Ag2Pt5 (I4/mmm) was studied in HSE06, where its unit cell volume equals 220.2 Å³ and its number of atoms in the cell equals 14. Within PBE, tetragonal GdPd<sub>2</sub>Ge<sub>2</sub> (gadolinium palladium germanide) (I4/mmm) is found to have a unit-cell volume (Z = 2) of 188.5 Å³ and a volume per atom of 18.85 Å³. Within r²SCAN, monoclinic Pb<sub>3</sub>STe<sub>2</sub> (C2/m) is found to have a unit cell volume (Z = 2) of 385.2 Å³. vacancy-ordered double perovskite rubidium hexaiodopalladate was studied in PBE, where its volume of the conventional unit cell (36 atoms) equals 1495 Å³ and its volume per atom equals 41.52 Å³.